SnS2 (space group Fd-3m), Sn on S's site
functional: r2SCAN with HSE06 band edges
remark: further charges may be stable
emission width at 300 K (hole capture at charge +2): 0.40 eV